Formula & Space group & Functional & Result \\
\hline
RuNiBi₂O₈ & Cmmm, orthorhombic & r2SCAN+U & splitting between the top valence band and the next same-spin band 0.36 eV \\
InNiAgF₆ & P3̄1c, trigonal & r2SCAN+U & splitting between the top valence band and the next same-spin band 0.00 eV \\
VGaBeO₄ & Cmcm, orthorhombic & r2SCAN+U & splitting between the top valence band and the next same-spin band 0.00 eV \\
Cu₂Ac₂O₅ & C2/m, monoclinic & r2SCAN meta-GGA & splitting between the top valence band and the next same-spin band 0.00 eV \\
Gd2Si2O7 & C2/m & r2SCAN meta-GGA & splitting between the top valence band and the next same-spin band 0.09 eV \\
Fr2NaVF6 & C2/m & r2SCAN+U & splitting between the top valence band and the next same-spin band 0.02 eV \\
Co₂AgCs₃Cl₈ & P3̄m1, trigonal & r2SCAN+U+rVV10 & splitting between the top valence band and the next same-spin band 0.12 eV \\
C₁₂H₁₀Co₂O₁₁S₂ & C2/c, monoclinic & r2SCAN+rVV10 & splitting between the top valence band and the next same-spin band 0.00 eV; energy offset to the valence-band maximum of the other spin channel 0.60 eV \\
MnCsP & P4/nmm, tetragonal & r2SCAN+rVV10 & splitting between the top valence band and the next same-spin band 0.00 eV \\
MnSrN₂ & Cmce, orthorhombic & r2SCAN meta-GGA & splitting between the top valence band and the next same-spin band 0.32 eV \\
PuBiCs₂O₆ & Fm3̄m, cubic & r2SCAN meta-GGA & splitting between the top valence band and the next same-spin band 0.10 eV \\
OsYRa₂O₆ & Fm3̄m, cubic & r2SCAN meta-GGA & splitting between the top valence band and the next same-spin band 0.30 eV \\
Sn₂Cu₂Cl₇ & C2/m, monoclinic & r2SCAN+rVV10 & splitting between the top valence band and the next same-spin band 0.10 eV \\
CoLiCs₂O₄ & Fddd, orthorhombic & r2SCAN+U & splitting between the top valence band and the next same-spin band 0.00 eV \\
MnCsH₃ & P6₃/mmc, hexagonal & r2SCAN meta-GGA & splitting between the top valence band and the next same-spin band 0.00 eV \\
CuEuTeO₆ & P3̄1c, trigonal & r2SCAN meta-GGA & splitting between the top valence band and the next same-spin band 0.00 eV \\